First-principles data

Crystal & Symmetry & Theory & Result \\
\hline
Sr₂Ir₂GaGe & No. 99 & r2SCAN & convex hull distance ΔE_hull 16 meV atom⁻¹; cohesive energy per atom 4.73 eV atom⁻¹; electronic density of states at the Fermi level N(EF) 0.49 per eV per atom; band value of the electronic specific heat coefficient 6.90 mJ/(mol K²); ρ 8.33 g/cm3; formation energy with SOC -0.616 eV atom⁻¹ \\
La₂Ir₃Ge & No. 166 & r2SCAN & convex hull distance ΔE_hull 67 meV atom⁻¹; cohesive energy per atom 6.31 eV atom⁻¹; electronic density of states at the Fermi level N(EF) 0.58 per eV per atom; band value of the electronic specific heat coefficient 8.22 mJ/(mol K²); ρ 13.41 g/cm3; formation energy with SOC -0.779 eV atom⁻¹ \\
Sc₅N₄ & No. 166 & r2SCAN & convex hull distance ΔE_hull 16 meV atom⁻¹; cohesive energy per atom 6.31 eV atom⁻¹; electronic density of states at the Fermi level N(EF) 0.28 per eV per atom; band value of the electronic specific heat coefficient 5.94 mJ/(mol K²); ρ 4.01 g/cm3 \\
SrPd₂In & No. 51 & r2SCAN & convex hull distance ΔE_hull 43 meV atom⁻¹; cohesive energy per atom 3.76 eV atom⁻¹; electronic density of states at the Fermi level N(EF) 0.39 per eV per atom; band value of the electronic specific heat coefficient 3.72 mJ/(mol K²); ρ 7.58 g/cm3 \\
Y2Pd3P & Fmmm & r2SCAN & convex hull distance ΔE_hull 183 meV atom⁻¹; cohesive energy per atom 5.02 eV atom⁻¹; electronic density of states at the Fermi level N(EF) 0.28 per eV per atom; band value of the electronic specific heat coefficient 3.96 mJ/(mol K²); ρ 7.45 g/cm3 \\
Pd12Au3Sn & P4/mmm & r2SCAN & convex hull distance ΔE_hull 12 meV atom⁻¹; cohesive energy per atom 4.09 eV atom⁻¹; electronic density of states at the Fermi level N(EF) 0.94 per eV per atom; band value of the electronic specific heat coefficient 35.4 mJ/(mol K²); ρ 13.18 g/cm3; formation energy with SOC -0.175 eV atom⁻¹ \\
SrRh3Al2 & P6/mmm & r2SCAN & convex hull distance ΔE_hull 84 meV atom⁻¹; cohesive energy per atom 4.99 eV atom⁻¹; electronic density of states at the Fermi level N(EF) 0.43 per eV per atom; band value of the electronic specific heat coefficient 6.06 mJ/(mol K²); ρ 7.08 g/cm3 \\
Sc₅HfIn₄ & No. 123 & r2SCAN & convex hull distance ΔE_hull 39 meV atom⁻¹; cohesive energy per atom 4.05 eV atom⁻¹; electronic density of states at the Fermi level N(EF) 0.57 per eV per atom; band value of the electronic specific heat coefficient 13.4 mJ/(mol K²); ρ 6.37 g/cm3; formation energy with SOC -0.442 eV atom⁻¹ \\